* gamma-MnO2 [C2/m], Mn(2p3/2) photoemission peak: r2SCAN+U binding energy from the valence band top 643.66 eV
* CaAl2O4 [P2_1/m], O(1s) photoemission peak: HSE06 binding energy from the valence band top 527.09 eV
* VMoO5 [P4/n], O(1s) photoemission peak: r2SCAN+U binding energy from the valence band top 529.42 eV
* Al2O3 [Pbcn], O 1s core level, reference: IrO2, in space group 136: r2SCAN binding energy from the valence band top 528.71 eV, binding energy shift -1.29 eV, initial state part of the shift -3.98 eV, screening part of the shift 2.69 eV
* orthorhombic LaTaO4, Ta(4f) photoemission peak, reference: tantalum, in space group 229: r2SCAN binding energy from the valence band top 23.31 eV, binding energy shift 1.71 eV, initial state part of the shift -0.15 eV, screening part of the shift 1.86 eV
* BaCu3O4 [Cmmm], Ba(3d) photoemission peak, reference: barium, in space group 229: r2SCAN binding energy from the valence band top 779.26 eV, binding energy shift -1.24 eV, initial state part of the shift -2.88 eV, screening part of the shift 1.64 eV
* CsCeZnS3 [Cmcm], S(2p) photoemission peak, reference: 2H-TaS2, in space group 194: r2SCAN binding energy from the valence band top 162.38 eV, binding energy shift 1.57 eV, initial state part of the shift 0.79 eV, screening part of the shift 0.78 eV
* baddeleyite-type TaON, Ta(4f) photoemission peak, reference: tantalum, in space group 229: r2SCAN binding energy from the valence band top 23.69 eV, binding energy shift 2.09 eV, initial state part of the shift 0.84 eV, screening part of the shift 1.25 eV
* ordered inverse spinel Mg2SnO4 [P4_122], O(1s) photoemission peak, reference: IrO2, in space group 136: r2SCAN binding energy from the valence band top 528.00 eV, binding energy shift -2.00 eV, initial state part of the shift -4.07 eV, screening part of the shift 2.08 eV
* berndtite (SnS2) [P-3m1], S(2p) photoemission peak, reference: 2H-TaS2, in space group 194: r2SCAN binding energy from the valence band top 160.26 eV, binding energy shift -0.55 eV, initial state part of the shift -0.85 eV, screening part of the shift 0.31 eV
* InOF [Fddd], In(3d5/2) photoemission peak: HSE06 binding energy from the valence band top 439.57 eV
* SrAl2Si2O8 [C2/c], Si 2p core level, reference: silicon, in space group 227: r2SCAN binding energy from the valence band top 99.38 eV, binding energy shift 0.59 eV, initial state part of the shift -1.99 eV, screening part of the shift 2.59 eV
* InGaO3 [R-3], In(3d) photoemission peak, reference: indium, in space group 139: r2SCAN binding energy from the valence band top 442.45 eV, binding energy shift -1.45 eV, initial state part of the shift -3.15 eV, screening part of the shift 1.70 eV
* Ba4In6O13 [Iba2], O(1s) photoemission peak: HSE06 binding energy from the valence band top 527.29 eV
* chalcopyrite In0.5Ga0.5P, P(2p) photoemission peak, reference: CoP, in space group 62: r2SCAN binding energy from the valence band top 127.77 eV, binding energy shift -1.73 eV, initial state part of the shift -2.11 eV, screening part of the shift 0.38 eV
* cubic CaTiO3, Ti(2p3/2) photoemission peak: HSE06 binding energy from the valence band top 455.42 eV
* ZrGeO4 [I4_1/a], O(1s) photoemission peak, reference: IrO2, in space group 136: r2SCAN binding energy from the valence band top 528.34 eV, binding energy shift -1.66 eV, initial state part of the shift -3.39 eV, screening part of the shift 1.73 eV
* 3R-WS2, S(2p3/2) photoemission peak: HSE06 binding energy from the valence band top 161.71 eV
* Eu7Cl2F12 [P-6], Cl 2p core level, reference: BiOCl, in space group 129: r2SCAN binding energy from the valence band top 201.26 eV, initial state part of the shift 5.01 eV
* orthorhombic CaMoO3, Mo(3d5/2) photoemission peak: r2SCAN+U binding energy from the valence band top 229.06 eV
* B2O3-I, O(1s) photoemission peak: HSE06 binding energy from the valence band top 527.81 eV
* InGaN2 [Pmc21], N 1s core level, reference: TiN, in space group 225: r2SCAN binding energy from the valence band top 395.48 eV, binding energy shift -1.69 eV, initial state part of the shift -2.17 eV, screening part of the shift 0.48 eV
* stannite Cu2ZnGeS4 [I-42m], Ge 3d5/2 core level: HSE06 binding energy from the valence band top 30.17 eV
* ZrP2S6 [P42/m], P 2p core level, reference: CoP, in space group 62: r2SCAN binding energy from the valence band top 130.52 eV, binding energy shift 1.02 eV, initial state part of the shift 0.01 eV, screening part of the shift 1.01 eV